Calculated properties

| Formula | Space group | Theory | Formation energy from the elements [eV per atom] |
|---|---|---|---|
| BaO3Sn2 | C2/c, monoclinic | r2SCAN+rVV10 | -2.02 |
| Bi2CoIrZr2 | Pm, monoclinic | DFT-r2SCAN | -0.59 |